Computed values

V2CoPt3 (Cmmm)
functional: r2SCAN
magnetic moment: 0.00 μB/formula unit

Zn3AlSb3 (C2)
functional: r2SCAN+rVV10
magnetic moment: 0.00 μB/formula unit

VMn2NiP2 (Pmc21)
functional: r2SCAN
magnetic moment: 0.00 μB/formula unit

NaAs4O6Cl (P6/mmm)
functional: optB86b-vdW
magnetic moment: 0.00 μB/formula unit